* Ti$_{2}$NbCo$_{3}$ [Amm2]: PBEsol cell volume V (12 atoms) 158.9 Å³, volume per atom 13.24 Å³
* Ag$_{2}$Ni$_{3}$Sn$_{2}$ [C2/m]: PBEsol cell volume V 233.2 Å³, number of atoms in the cell 14, volume per atom 16.65 Å³
* Ba2Zn [Amm2]: LDA cell volume V (6 atoms) 231.4 Å³
* SrTeI [P21/c]: r²SCAN+rVV10 cell volume V 429.1 Å³, number of atoms in the cell 12
* Na$_{15}$Sn$_{4}$ [I$\bar{4}$3d]: r²SCAN cell volume V 2231 Å³, number of atoms in the cell 76, volume per atom 29.35 Å³
* RbLiBr$_{2}$ [Immm]: LDA cell volume V 456.9 Å³, number of formula units Z 4
* Mg3Rh2Ga [Fd-3m]: r²SCAN cell volume V 1602 Å³, number of formula units Z 16
* Y$_{6}$In$_{5}$Ga [Cmmm]: r²SCAN cell volume V 620.6 Å³, number of formula units Z 2
* Li$_{3}$NbO$_{3}$ [C2/m]: r²SCAN cell volume V (Z = 4) 269.4 Å³
* LiOH (anhydrous lithium hydroxide) [P4/nmm]: RPBE (remark: it relaxed far from the starting structure) cell volume V (Z = 2) 71.52 Å³
* CuSiBO$_{4}$ [I$\bar{4}$]: r²SCAN cell volume V (Z = 2) 139.6 Å³
* Bi2S2Te [C2/m]: r²SCAN+D3(BJ) cell volume V (10 atoms) 288.6 Å³
* B2 cobalt monosilicide: PET-OMat-S (machine-learned potential) cell volume V 21.60 Å³, number of formula units Z 1
* Fe$_{7}$O$_{8}$ [P$\bar{1}$]: r²SCAN+U cell volume V (30 atoms) 316.8 Å³
* Hf$_{2}$TiN [Cmmm]: HSE06 cell volume V (Z = 2) 131.4 Å³, volume per atom 16.42 Å³
* Cu$_{3}$Ir$_{4}$Ga$_{2}$ [P$\bar{3}$m1]: PBEsol cell volume V 117.7 Å³, number of atoms in the cell 9
* C$_{5}$H$_{8}$NO$_{3}$PS [P2$_{1}$/c]: r²SCAN+D3(BJ) cell volume V (76 atoms) 759.1 Å³, volume per atom 9.989 Å³
* MoRu2RhAl2 [P4mm]: HSE06 cell volume V 80.96 Å³, number of atoms in the cell 6, volume per atom 13.49 Å³
* Ag$_{5}$Au [Pmmm]: MACE-MPA-0 (machine-learned potential) cell volume V 108.0 Å³, number of formula units Z 1
* CoPtNi$_{4}$ [Pm]: EAM (force field) cell volume V 68.02 Å³, number of atoms in the cell 6
* AgCuGa$_{2}$Se$_{4}$ [I$\bar{4}$]: HSE06 cell volume V (16 atoms) 377.9 Å³
* RbNiF6 [R-3m]: r²SCAN cell volume V (hexagonal axes) 347.9 Å³, number of formula units Z 3, volume per atom 14.50 Å³
* L11 PtCu [R-3m]: r²SCAN cell volume V (hexagonal axes, Z = 3) 81.89 Å³
* Ca$_{4}$IrIn [C2/c]: r²SCAN cell volume V 707.8 Å³, number of formula units Z 4, volume per atom 29.49 Å³
* Zr$_{2}$Sb [P4/nmm]: r²SCAN cell volume V (Z = 2) 135.9 Å³
* AgInS$_{2}$ (silver indium disulfide) [Amm2]: PBEsol cell volume V (32 atoms) 769.9 Å³
* InAuSb$_{2}$ [P3m1]: SevenNet-l3i5 (machine-learned potential) (remark: doubtful: it relaxed to a cell whose proportions differ from the given one's by over 8%) cell volume V (Z = 1) 134.5 Å³
* NaBaBiF$_{6}$ [P3]: r²SCAN cell volume V (9 atoms) 136.6 Å³
* YCd$_{2}$ [P6/mmm]: PET-OMat-S (machine-learned potential) cell volume V 74.76 Å³, number of formula units Z 1
* In$_{2}$PSb [P3m1]: PBE cell volume V 125.5 Å³, number of atoms in the cell 4
* Ti6InBi [P-6m2]: PBEsol cell volume V (8 atoms) 142.0 Å³
* MgZnSe$_{2}$ [Pmc2$_{1}$]: r²SCAN cell volume V 195.8 Å³, number of formula units Z 2